Crystal; Space group; Functional; Result
tetragonal Sr-Ca-Ni-Sn compound SrCaNi8Sn4; I422; r²SCAN; maximum ρλ over the transport axes 20.3 ×10⁻¹⁶ Ω m²
orthorhombic Hf3CBi2; Immm; r2SCAN+rVV10; maximum ρλ over the transport axes 52.9 ×10⁻¹⁶ Ω m²
Y4PtTe3; Cmmm; r2SCAN+rVV10; maximum ρλ over the transport axes 44.3 ×10⁻¹⁶ Ω m²
rhombohedral Y6TeS12; R-3; r²SCAN; maximum ρλ over the transport axes 417 ×10⁻¹⁶ Ω m²
monoclinic Hf2Ti4Al3N3 (hafnium titanium aluminum nitride); C2/c; r²SCAN; maximum ρλ over the transport axes 28.9 ×10⁻¹⁶ Ω m²
orthorhombic Ca-Ir-Al compound Ca2Ir2Al; Immm; r²SCAN; maximum ρλ over the transport axes 32.6 ×10⁻¹⁶ Ω m²
Ti5Co; P63/mmc; r²SCAN; "maximum ρλ over the transport axes 17.6 ×10⁻¹⁶ Ω m²; current spin polarization 16 %"
tetragonal ordered Hf0.2Ti0.8Ru; P4/mmm; r²SCAN; maximum ρλ over the transport axes 21.5 ×10⁻¹⁶ Ω m²
rhombohedral ScHfNb2C4 (scandium hafnium niobium carbide); R3m; r²SCAN; maximum ρλ over the transport axes 18.4 ×10⁻¹⁶ Ω m²
Y2ScCBi; P4/mmm; r²SCAN; maximum ρλ over the transport axes 19.5 ×10⁻¹⁶ Ω m²
tetragonal Sc4SnSe3 (scandium tin selenide); I4/mmm; r²SCAN; maximum ρλ over the transport axes 17.6 ×10⁻¹⁶ Ω m²
monoclinic La-Pd-Zn compound LaPd2Zn2; C2/m; r²SCAN; maximum ρλ over the transport axes 19.0 ×10⁻¹⁶ Ω m²
MgRh6Sb4; P-6m2; r²SCAN; maximum ρλ over the transport axes 25.6 ×10⁻¹⁶ Ω m²
Zr5Ga2Sn2; Cmce; r²SCAN; maximum ρλ over the transport axes 55.1 ×10⁻¹⁶ Ω m²
tetragonal Cu-Ag-Au compound CuAg4Au4; I4/mmm; r²SCAN; maximum ρλ over the transport axes 10.6 ×10⁻¹⁶ Ω m²
orthorhombic Ag-Zn compound AgZn3; Pmmn; r²SCAN; maximum ρλ over the transport axes 11.0 ×10⁻¹⁶ Ω m²
Y4Cu3In; R-3m; r²SCAN; maximum ρλ over the transport axes 17.5 ×10⁻¹⁶ Ω m²